First-principles data

rock-salt SnS (Fm-3m) / rev-vdW-DF2 / unit cell volume (Z = 4): 204.0 Å³ / volume per atom: 25.50 Å³
Co4Ga3Sn (R-3m) / HSE06 (remark: doubtful) / unit-cell volume (hexagonal axes, 24 atoms): 308.1 Å³
YZr2Rh (P4mm) / r²SCAN / cell volume V: 89.38 Å³ / number of formula units Z: 1
Ti2Ru6B (Fm-3m) / HSE06 / unit cell volume (Z = 4): 474.4 Å³
Pd6Ag7Hg (C2) / BEEF-vdW / unit cell volume: 489.4 Å³ / number of atoms in the cell: 28
ScIrRhGa (I-4m2) / MACE-MPA-0 (machine-learned potential) / unit-cell volume (8 atoms): 122.0 Å³ / volume per atom: 15.25 Å³
Y3Co3Ni (Cmcm) / r²SCAN / unit-cell volume (28 atoms): 517.7 Å³ / volume per atom: 18.49 Å³
Sr3CaNi4O8 (Pm) / rigid-ion Morse (force field) / cell volume: 204.9 Å³ / number of formula units Z: 1 / volume per atom: 12.80 Å³
In2AlP3 (P3m1) / PET-OMAD-S (machine-learned potential) / unit cell volume (Z = 1): 142.0 Å³
alpha-Sr2Cu(BO3)2 / r²SCAN / cell volume: 271.5 Å³ / number of atoms in the cell: 22
HfWC (P3m1) / r²SCAN / unit-cell volume (Z = 1): 41.93 Å³ / volume per atom: 13.98 Å³
BeGaAlSe4 (I-4) / r2SCAN+D3(BJ) / cell volume V: 309.0 Å³ / number of formula units Z: 2
TaNbMo2Co8 (P3m1) / r²SCAN (remark: doubtful) / unit cell volume (12 atoms): 151.4 Å³
PdCoIn4 (P4/mmm) / r2SCAN+rVV10 / unit cell volume: 121.5 Å³ / number of formula units Z: 1
Lu9V10Ge10 (Immm) / PBE / unit-cell volume (Z = 2): 1059 Å³
Al3AsS3 (Pmm2) / r2SCAN+rVV10 / cell volume (Z = 1): 154.6 Å³ / volume per atom: 22.09 Å³